Calculated properties

| formula | symmetry | method | result |
|---|---|---|---|
| Zr3Ni2PtAl3 | P-62m | r2SCAN meta-GGA | conventional cell volume 148.7 Å³; number of formula units Z 1; volume per atom 16.52 Å³ |
| YScCu | I4mm, tetragonal | PET-OMat-S (machine-learned potential) | conventional cell volume (6 atoms) 134.2 Å³ |
| ScGa$_{2}$ | Imma, orthorhombic | DFT (PBE) | conventional cell volume (Z = 4) 217.9 Å³; volume per atom 18.16 Å³ |
| TaPd12 | Im-3 | EAM (force field) | conventional cell volume (Z = 2) 414.9 Å³ |
| Cd$_{2}$YNbO$_{6}$ | Cc, monoclinic | DFT (PBE) | conventional cell volume (Z = 4) 614.5 Å³ |
| Rb$_{2}$Ba$_{4}$Mn$_{5}$TeO$_{18}$ | R-3m, rhombohedral | r²SCAN+U | conventional cell volume (hexagonal axes, 90 atoms) 1202 Å³ |
| Bi4Se3S3 | Pmc21 | r²SCAN+rVV10 | conventional cell volume 532.8 Å³; number of formula units Z 2 |
| Cu2AgZn4 | C2/m | r2SCAN meta-GGA | conventional cell volume (Z = 2) 195.1 Å³; volume per atom 13.93 Å³ |
| Cd$_{4}$P$_{2}$I$_{3}$ | Pbca, orthorhombic | BEEF-vdW | conventional cell volume 2227 Å³; number of atoms in the cell 72 |
| NbVSi | P3m1, trigonal | DFT (PBEsol) | conventional cell volume (3 atoms) 46.57 Å³ |
| MoNi | Pmma | MACE-MPA-0 (machine-learned potential) | conventional cell volume (Z = 2) 52.58 Å³ |
| NbVO5 | Cm | r2SCAN meta-GGA | conventional cell volume 183.5 Å³; number of atoms in the cell 14 |
| CdBr$_{3}$ | C2, monoclinic | DFT (PBEsol) | conventional cell volume 565.7 Å³; number of atoms in the cell 16 |
| CaNiSi$_{2}$ | P6$_{3}$/mmc, hexagonal | HSE06 hybrid DFT | conventional cell volume 138.8 Å³; number of atoms in the cell 8 |
| PdS$_{2}$ | C2/c, monoclinic | r²SCAN+rVV10 | conventional cell volume (Z = 4) 214.8 Å³ |
| Lu$_{4}$Co$_{2}$Sn$_{5}$ | C2/m, monoclinic | DFT (PBEsol) | conventional cell volume (22 atoms) 473.8 Å³ |